Calculated properties

| crystal | symmetry | system | functional | remark | ΔE_sub [eV] |
|---|---|---|---|---|---|
| 2H-TaS2 | - | point defect I_S, sublattice concentration 1/16 | optB86b-vdW | doubtful: it includes the strain energy of another functional's geometry | 0.33 |
| chalcopyrite CuGaSe2 | I-42d | Na substituting for Ga, 1 in 10 | r²SCAN+D3(BJ)-ATM | doubtful: it includes the strain energy of another functional's geometry | 0.63 |
| orthorhombic Al1 Cu3 Ni4 | Pmm2, No. 25 | point defect Sn_Al, sublattice concentration 1/4 | SOGGA | - | 1.40 |
| TaAs | I41md | Pb substituting for As, 1 in 18 | r²SCAN+rVV10 | - | 3.50 |
| monoclinic Hf1 S1 Te1 | P21/m, No. 11 | point defect N_S, sublattice concentration 1/8 | vdW-DF3-opt1 | doubtful: it includes the strain energy of another functional's geometry | 0.41 |
| infinite-layer CaCuO2 | - | point defect Na_Cu, sublattice concentration 1/8 | MACE-MPA-0 (machine-learned potential) | - | -0.78 |
| Mn2AlB2 MAB phase | Cmmm, No. 65 | point defect Cr_Al, sublattice concentration 1/5 | r²SCAN | - | 0.84 |
| cubic Ca7 Sr1 | Fm-3m, No. 225 | point defect Na_Sr, sublattice concentration 1/4 | r²SCAN+SOC | - | 0.17 |